Calculated properties

compound  space group  method  remark  result
As2 Ba2 O1 Pb2  I4/mmm, No. 139  SOGGA  -  wavenumber of the lowest-lying optical phonon at the Brillouin zone centre (negative if imaginary) -38.41 1/cm
Ag1 B4 F1 O6  C2, No. 5  r2SCAN  -  CB effective mass mn* within the layers 0.71 m0; DOS effective mass md* of the conduction band 0.69 m0; effective density of states at the conduction band edge at 300 K 1.5e+19 cm^-3; energy difference between the first and second conduction bands 1.62 eV; mh* 16 m0; in-plane mh* 11 m0
Fe5 Mn3  I4/mmm, No. 139  r2SCAN  -  volume 11.8 Å³/atom
Ca1 O4 V2  P2_1/c, No. 14  r²SCAN+U  -  Ca RMS displacement per axis at 298 K 0.069 Å; V RMS displacement per axis at 298 K 0.057 Å; O RMS displacement per axis at 298 K 0.068 Å
Pb2 S3 Te1 Zn2  Amm2, No. 38  HSE06  -  computed minimum direct band gap 1.872 eV
CuVO3  Im-3  r2SCAN  -  mass density 5.74 g/cm^3; signed distance to the hull of all other phases (positive above) 76 meV atom⁻¹; cohesion energy 5.26 eV per atom; DOS(EF) 0.27 per eV per atom
elpasolite Cs2LiCeCl6  -  r²SCAN+U  -  average atomic basin volume of cesium from Bader analysis 38.9 Å3; average atomic basin volume of lithium from Bader analysis 3.8 Å3; average atomic basin volume of cerium from Bader analysis 19.5 Å3; average atomic basin volume of chlorine from Bader analysis 34.0 Å3
Te6 Y5  C2/m, No. 12  r²SCAN+rVV10  -  wavelength at the reflectance minimum 720 nm; reflectance at the dip 6 %
B1 Mg2 Pd6  Fm-3m, No. 225  r2SCAN  -  E_f -0.60 eV per atom
As2 Cd3 O8  P2_1/c, No. 14  r²SCAN+rVV10  -  modulus of rigidity 27 GPa; Young modulus 71 GPa
CdNiCl4  C2/m  r²SCAN+U+rVV10  -  magnetic moment per atom 0.00 Bohr magnetons per atom
Ba1 Te2  Pnma, No. 62  r²SCAN+SOC  The undoped crystal's own electrons and holes change the coefficient by 10 μV/K or more up to 10¹⁸ per cm³ at 600 K and up to 10¹⁹ at 900 K, and the second set's often at heavier doping and lower temperature too. Those values, of which some even have their sign reversed, hang on the gap, and on giving electrons and holes the same relaxation time. r2SCAN usually makes a gap too narrow. HSE06 gives these bands a gap of 0.76 eV  σc/τ (undoped, 300 K) 1.8e-05 ×10¹⁸ per Ω m s; σc/τ (undoped, 600 K) 0.012 ×10¹⁸ per Ω m s; σc/τ (undoped, 900 K) 0.11 ×10¹⁸ per Ω m s